Computed values

formula	space group	functional	result
InHfSbO6	P-31c, No. 163	r²SCAN shifted to the HSE06 gap	refractive index at 589 nm (across c) 2.05; refractive index at 589 nm (along c) 1.94
Ca2Au2Al3	C2/m, No. 12	r2SCAN meta-GGA	permittivity at 633 nm (ε1) -7.0; permittivity at 633 nm (ε2) 18
LaInO3(001) [Pnma] covered by Li3NbO4(110) [I-43m]	-	r²SCAN+rVV10	work of separation 0.90 J/m²; shortest distance across 1.82 Å; interface dipole 0.08 eV
Ba2CuGa7	P4mm, No. 99	r2SCAN meta-GGA	calculated band gap 0.00 eV